Simulation summary

tetragonal MoSe6W (space group P4cc, No. 103) was studied in PBE+D3(BJ), where its volume of the conventional unit cell equals 440.9 Å³, its number of formula units Z equals 2 and its volume per atom equals 27.56 Å³.